monoclinic Al2 Ge1 O6 Sr1 (C2/c) / r²SCAN / C_v(50 K): 31 J/(mol K) / C_v(100 K): 73 J/(mol K) / C_v(200 K): 136 J/(mol K) / C_v(298 K): 174 J/(mol K) / C_v(600 K): 223 J/(mol K) / C_v(1000 K): 239 J/(mol K)
Ca2W2N5 (C2/m) / r²SCAN / E_hull: 66 meV/atom / E_coh per atom: 5.83 eV atom⁻¹ / electronic DOS g(E_F): 0.15 per eV per atom / Sommerfeld parameter γ from the bare DOS at E_F: 3.24 mJ/(mol K²) / ρ: 6.58 g/cc / SOC-corrected formation energy: -0.924 eV atom⁻¹